DFT results

compound & symmetry & theory & result \\
\hline
La2IrAg & Pnma & r²SCAN & electrons per atom (filled shells, Ag 4d) 9.8; band centre from the Fermi level (filled shells, Ag 4d) -4.96 eV \\
Ag6Ca2Sr & P6/mmm, #191 & r²SCAN & electrons per atom (filled shells, Ag 4d) 9.9; band centre from the Fermi level (filled shells, Ag 4d) -4.92 eV \\
Sc2BiSe & R3m & r²SCAN & electrons per atom (filled shells, Sc 3d) 1.9; band centre from the Fermi level (filled shells, Sc 3d) -2.28 eV; electrons per atom (filled shells, Bi 6s) 1.7; band centre from the Fermi level (filled shells, Bi 6s) -10.97 eV; electrons per atom (filled shells, Bi 6p) 3.9; band centre from the Fermi level (filled shells, Bi 6p) -2.40 eV \\
BIrTa & Pmma, #51 & r²SCAN & electrons per atom (filled shells, Ta 5d) 3.9; band centre from the Fermi level (filled shells, Ta 5d) -3.92 eV; electrons per atom (filled shells, Ir 5d) 7.8; band centre from the Fermi level (filled shells, Ir 5d) -4.34 eV; electrons per atom (filled shells, B 2p) 2.7; band centre from the Fermi level (filled shells, B 2p) -5.13 eV \\
LaSe4V & P-1, #2 & r2SCAN+rVV10 & electrons per atom (filled shells, La 5d) 1.8; electrons per atom (filled shells, La 4f) 0.2; band centre from the valence band top (filled shells, La 4f) -1.33 eV; electrons per atom (filled shells, V 3d) 3.8; band centre from the valence band top (filled shells, V 3d) -2.21 eV; electrons per atom (filled shells, Se 4p) 4.5 \\
CuFe2Ga & I4/mmm, #139 & r²SCAN & electrons per atom (filled shells, Ga 4p) 2.8; band centre from the Fermi level (filled shells, Ga 4p) -3.98 eV \\
V3C2P & P63/mmc & r²SCAN & electrons per atom (filled shells, V 3d) 3.9; band centre from the Fermi level (filled shells, V 3d) -3.44 eV; electrons per atom (filled shells, C 2p) 3.3; band centre from the Fermi level (filled shells, C 2p) -4.75 eV; electrons per atom (filled shells, P 3p) 3.6; band centre from the Fermi level (filled shells, P 3p) -4.62 eV \\
InLaSnY & Amm2, #38 & r²SCAN & electrons per atom (filled shells, La 5d) 2.2; band centre from the Fermi level (filled shells, La 5d) -1.63 eV; electrons per atom (filled shells, La 4f) 0.1; band centre from the Fermi level (filled shells, La 4f) -1.33 eV; electrons per atom (filled shells, Y 4d) 1.8; band centre from the Fermi level (filled shells, Y 4d) -1.57 eV \\
Ba2CsF11Fe2 & I4/mmm, #139 & r2SCAN+U & electrons per atom (filled shells, F 2p) 5.7; band centre from the valence band top (filled shells, F 2p) -2.13 eV \\
3R-CNb2S2 & - & r2SCAN+rVV10 & electrons per atom (filled shells, Nb 4d) 3.9; electrons per atom (filled shells, C 2p) 3.2; band centre from the Fermi level (filled shells, C 2p) -4.59 eV; electrons per atom (filled shells, S 3p) 4.4; band centre from the Fermi level (filled shells, S 3p) -3.42 eV \\
CGeMgSc2 & P4/mmm, #123 & r²SCAN & electrons per atom (filled shells, Sc 3d) 1.8; band centre from the Fermi level (filled shells, Sc 3d) -2.42 eV; electrons per atom (filled shells, Ge 4s) 1.5; band centre from the Fermi level (filled shells, Ge 4s) -8.42 eV; electrons per atom (filled shells, Ge 4p) 3.7; band centre from the Fermi level (filled shells, Ge 4p) -2.19 eV \\
Mg2RhZn & Cmcm, #63 & r²SCAN & electrons per atom (filled shells, Rh 4d) 9.0; band centre from the Fermi level (filled shells, Rh 4d) -2.27 eV; electrons per atom (filled shells, Zn 3d) 10; band centre from the Fermi level (filled shells, Zn 3d) -7.60 eV \\
Ag2F8Mg3 & C2/m, #12 & r²SCAN & electrons per atom (filled shells, Ag 4d) 10; band centre from the valence band top (filled shells, Ag 4d) -0.47 eV; electrons per atom (filled shells, F 2p) 5.8; band centre from the valence band top (filled shells, F 2p) -3.91 eV \\
O4SbSn & Cmmm, #65 & r²SCAN & electrons per atom (filled shells, Sn 5s) 0.7; band centre from the valence band top (filled shells, Sn 5s) -8.99 eV; electrons per atom (filled shells, Sn 5p) 0.9; band centre from the valence band top (filled shells, Sn 5p) -6.42 eV; electrons per atom (filled shells, Sb 5s) 1.2; band centre from the valence band top (filled shells, Sb 5s) -8.15 eV \\
MgTe & F-43m & r2SCAN+rVV10 & electrons per atom (filled shells, Te 5s) 1.9; band centre from the valence band top (filled shells, Te 5s) -9.86 eV; electrons per atom (filled shells, Te 5p) 5.3; band centre from the valence band top (filled shells, Te 5p) -1.39 eV \\
Sr2Ag2Sn3 & C2/m & r²SCAN & electrons per atom (filled shells, Ag 4d) 9.8; band centre from the Fermi level (filled shells, Ag 4d) -5.03 eV; electrons per atom (filled shells, Sn 5s) 1.7; band centre from the Fermi level (filled shells, Sn 5s) -7.05 eV; electrons per atom (filled shells, Sn 5p) 3.2; band centre from the Fermi level (filled shells, Sn 5p) -2.34 eV \\